{"formula": "BFCl2", "sg": "Cmcm", "xc": "HSE06+D3", "length of lattice vector b [Å]": 5.561, "lattice parameter c [Å]": 11.23, "mass per unit volume [g/cm³]": 1.704, "average nearest-neighbor distance ⟨d_NN⟩ [Å]": 1.525, "shortest B–X distance (X in the first shell) [Å]": 1.319, "longest B bond length in the first coordination shell [Å]": 1.319}